compound	space group	theory	result	experiment
monoclinic Ag3SF	P21/c	r2SCAN shifted to the HSE06 gap	long-wavelength index of refraction 2.86; optical dielectric constant 8.17; index of refraction at 589 nm 3.39; zero-frequency electronic birefringence Δn(0) 0.220; birefringence at 589 nm 0.410; direct absorption edge (α = 1 μm⁻¹) 1.39 eV	-
monoclinic Rb3Dy2TmO6	C2/m	r2SCAN shifted to the HSE06 gap	long-wavelength index of refraction 1.83; optical dielectric constant 3.34; index of refraction at 589 nm 1.86; zero-frequency electronic birefringence Δn(0) 0.060; birefringence at 589 nm 0.064; V_d 43	-
tetragonal YOF	-	r2SCAN shifted to the HSE06 gap	long-wavelength index of refraction 1.76; optical dielectric constant 3.11; index of refraction at 589 nm 1.78; zero-frequency electronic birefringence Δn(0) 0.062; birefringence at 589 nm 0.067; V_d 58	refractive index = 1.682 (tetragonal, at 589 nm, least principal value)
tetragonal Ga2SeS2	I41md	r2SCAN+rVV10 shifted to the HSE06 gap	long-wavelength index of refraction 2.31; optical dielectric constant 5.35; index of refraction at 589 nm 2.42; zero-frequency electronic birefringence Δn(0) 0.013; birefringence at 589 nm 0.007; V_d 17	-
monoclinic AgAl2O2(AsO4)	C2/c	r2SCAN shifted to the HSE06 gap	long-wavelength index of refraction 1.71; optical dielectric constant 2.93; index of refraction at 589 nm 1.73; zero-frequency electronic birefringence Δn(0) 0.042; birefringence at 589 nm 0.043; V_d 50	-
triclinic C24H44N2O4	P-1	r2SCAN+rVV10 shifted to the HSE06 gap	long-wavelength index of refraction 1.59; optical dielectric constant 2.53; index of refraction at 589 nm 1.61; zero-frequency electronic birefringence Δn(0) 0.121; birefringence at 589 nm 0.131; V_d 53	-
tetragonal Rb3CoCl5	I4/mcm	r2SCAN+U+rVV10 shifted to the HSE06 gap	long-wavelength index of refraction 1.63; optical dielectric constant 2.65; index of refraction at 589 nm 1.65; zero-frequency electronic birefringence Δn(0) 0.006; birefringence at 589 nm 0.007; V_d 46	-
trigonal BiPO4	-	r2SCAN shifted to the HSE06 gap	long-wavelength index of refraction 1.83; optical dielectric constant 3.33; index of refraction at 589 nm 1.86; zero-frequency electronic birefringence Δn(0) 0.054; birefringence at 589 nm 0.058; V_d 38	-
KCeI4	C2/m	r2SCAN+rVV10 shifted to the HSE06 gap	long-wavelength index of refraction 1.79; optical dielectric constant 3.22; index of refraction at 589 nm 1.83; zero-frequency electronic birefringence Δn(0) 0.058; birefringence at 589 nm 0.066; V_d 32	-
monoclinic CsAgLaBr5	C2/c	r2SCAN+rVV10 shifted to the HSE06 gap	long-wavelength index of refraction 1.81; optical dielectric constant 3.27; index of refraction at 589 nm 1.85; zero-frequency electronic birefringence Δn(0) 0.034; birefringence at 589 nm 0.040; V_d 25	-
SrCrSi4O10	P4/ncc	r2SCAN+U shifted to the HSE06 gap	long-wavelength index of refraction 1.60; optical dielectric constant 2.56; index of refraction at 589 nm 1.62; zero-frequency electronic birefringence Δn(0) 0.008; birefringence at 589 nm 0.011; V_d 60	-
CaGe3Br8	R-3m	r2SCAN+rVV10 shifted to the HSE06 gap	long-wavelength index of refraction 2.25; optical dielectric constant 5.08; index of refraction at 589 nm 2.38; zero-frequency electronic birefringence Δn(0) 0.083; birefringence at 589 nm 0.098; V_d 14	-
monoclinic Zr2Ni2InSb	Pm	r2SCAN shifted to the HSE06 gap with spin–orbit coupling	long-wavelength index of refraction 4.77; optical dielectric constant 22.8; index of refraction at 589 nm 4.54; zero-frequency electronic birefringence Δn(0) 0.046; birefringence at 589 nm 0.215; direct absorption edge (α = 1 μm⁻¹) 0.52 eV	-
triclinic CaSi2B2O8	P-1	r2SCAN shifted to the HSE06 gap	long-wavelength index of refraction 1.74; optical dielectric constant 3.04; index of refraction at 589 nm 1.75; zero-frequency electronic birefringence Δn(0) 0.010; birefringence at 589 nm 0.010; V_d 96	CaSi2B2O8 (danburite): refractive index = 1.63 (at 589 nm, single value); CaSi2B2O8 (danburite, Pnma): size of the birefringence = 0.006 (single crystal, at 589 nm)
C24H14	P21/c	r2SCAN+rVV10 shifted to the HSE06 gap	long-wavelength index of refraction 2.48; optical dielectric constant 6.14; zero-frequency electronic birefringence Δn(0) 1.410; birefringence at 589 nm 1.445; direct absorption edge (α = 1 μm⁻¹) 1.37 eV; computed excess of the optical onset over the energy gap 0.08 eV	-
HfSe4Br2Cl4	P-1	r2SCAN+rVV10 shifted to the HSE06 gap	long-wavelength index of refraction 2.48; optical dielectric constant 6.14; index of refraction at 589 nm 4.15; zero-frequency electronic birefringence Δn(0) 0.770; birefringence at 589 nm 3.377; direct absorption edge (α = 1 μm⁻¹) 2.00 eV	-
trigonal BaPbOsO6	P312	r2SCAN shifted to the HSE06 gap	long-wavelength index of refraction 3.48; optical dielectric constant 12.1; zero-frequency electronic birefringence Δn(0) 1.655; birefringence at 589 nm 2.392; direct absorption edge (α = 1 μm⁻¹) 1.36 eV; computed excess of the optical onset over the energy gap 0.18 eV	-
rhombohedral RbLi2PuBr6	R3	r2SCAN+rVV10 shifted to the HSE06 gap	long-wavelength index of refraction 1.74; optical dielectric constant 3.03; index of refraction at 589 nm 1.77; zero-frequency electronic birefringence Δn(0) 0.011; birefringence at 589 nm 0.011; V_d 42	-
trigonal Ba3CaPa2O9	P-3m1	r2SCAN shifted to the HSE06 gap	long-wavelength index of refraction 1.92; optical dielectric constant 3.70; index of refraction at 589 nm 1.95; zero-frequency electronic birefringence Δn(0) 0.013; birefringence at 589 nm 0.014; V_d 43	-
triclinic RbSnSe2S	P-1	r2SCAN+rVV10 shifted to the HSE06 gap	long-wavelength index of refraction 2.42; optical dielectric constant 5.87; index of refraction at 589 nm 2.68; zero-frequency electronic birefringence Δn(0) 0.368; birefringence at 589 nm 0.514; direct absorption edge (α = 1 μm⁻¹) 2.28 eV	-
orthorhombic FePCl8	Pbcm	r2SCAN+U+rVV10 shifted to the HSE06 gap	long-wavelength index of refraction 1.78; optical dielectric constant 3.16; index of refraction at 589 nm 1.83; zero-frequency electronic birefringence Δn(0) 0.048; birefringence at 589 nm 0.061; V_d 20	-
CsPaSe3	Pm-3m	r2SCAN+rVV10 shifted to the HSE06 gap	long-wavelength index of refraction 2.86; optical dielectric constant 8.20; index of refraction at 589 nm 2.66; direct absorption edge (α = 1 μm⁻¹) 1.58 eV; computed excess of the optical onset over the energy gap 0.00 eV; direct absorption edge (α = 10 μm⁻¹) 1.63 eV	-
monoclinic Tl3La2AcS6	C2/m	r2SCAN+rVV10 shifted to the HSE06 gap	long-wavelength index of refraction 2.49; optical dielectric constant 6.20; index of refraction at 589 nm 2.65; zero-frequency electronic birefringence Δn(0) 0.003; birefringence at 589 nm 0.002; V_d 12	-
RbK2CrO4	Fmm2	r2SCAN+U shifted to the HSE06 gap	long-wavelength index of refraction 1.71; optical dielectric constant 2.94; index of refraction at 589 nm 1.75; zero-frequency electronic birefringence Δn(0) 0.033; birefringence at 589 nm 0.037; direct absorption edge (α = 1 μm⁻¹) 4.10 eV	-
tetragonal Li2Ag2TiS4	I-42m	r2SCAN shifted to the HSE06 gap	long-wavelength index of refraction 2.32; optical dielectric constant 5.40; index of refraction at 589 nm 2.49; zero-frequency electronic birefringence Δn(0) 0.095; birefringence at 589 nm 0.106; direct absorption edge (α = 1 μm⁻¹) 2.88 eV	-
cubic NaMgCoH6	F-43m	r2SCAN shifted to the HSE06 gap	long-wavelength index of refraction 1.92; optical dielectric constant 3.69; index of refraction at 589 nm 1.96; V_d 35; direct absorption edge (α = 1 μm⁻¹) 5.19 eV; computed excess of the optical onset over the energy gap 0.74 eV	-
orthorhombic CsRb2MgF5	Immm	r2SCAN shifted to the HSE06 gap	long-wavelength index of refraction 1.47; optical dielectric constant 2.15; index of refraction at 589 nm 1.47; zero-frequency electronic birefringence Δn(0) 0.007; birefringence at 589 nm 0.007; V_d 96	-
hexagonal SrNb4O11	P6322	r2SCAN shifted to the HSE06 gap	long-wavelength index of refraction 2.24; optical dielectric constant 5.02; index of refraction at 589 nm 2.32; zero-frequency electronic birefringence Δn(0) 0.078; birefringence at 589 nm 0.088; V_d 20	-
monoclinic Ba2LaWO6	P21/c	r2SCAN+U shifted to the HSE06 gap	long-wavelength index of refraction 2.23; optical dielectric constant 4.95; index of refraction at 589 nm 2.06; zero-frequency electronic birefringence Δn(0) 0.053; birefringence at 589 nm 0.170; direct absorption edge (α = 1 μm⁻¹) 1.56 eV	-
rhombohedral CaSn(CO3)2	R-3	r2SCAN shifted to the HSE06 gap	long-wavelength index of refraction 1.84; optical dielectric constant 3.40; index of refraction at 589 nm 1.89; zero-frequency electronic birefringence Δn(0) 0.201; birefringence at 589 nm 0.223; V_d 25	-
rhombohedral Ca3Al2(SeO3)6	R-3c	r2SCAN shifted to the HSE06 gap	long-wavelength index of refraction 1.83; optical dielectric constant 3.35; index of refraction at 589 nm 1.86; zero-frequency electronic birefringence Δn(0) 0.131; birefringence at 589 nm 0.140; V_d 40	-
triclinic C23H28NO3P	P1	r2SCAN+rVV10 shifted to the HSE06 gap	long-wavelength index of refraction 1.71; optical dielectric constant 2.92; index of refraction at 589 nm 1.75; zero-frequency electronic birefringence Δn(0) 0.148; birefringence at 589 nm 0.180; V_d 25	-